crystal & space group & functional & result \\
\hline
Ba3B2N4 & P212121 & r2SCAN meta-GGA & elastic modulus c11 81.6 GPa; elastic modulus c12 43.7 GPa; elastic modulus c13 46.7 GPa; elastic modulus c22 95.9 GPa; elastic modulus c23 43.3 GPa; elastic modulus c33 90.2 GPa \\
Zn2NiY & Cmcm & r2SCAN meta-GGA & elastic modulus c44 38.1 GPa; elastic modulus c55 74.3 GPa; elastic modulus c66 32.8 GPa \\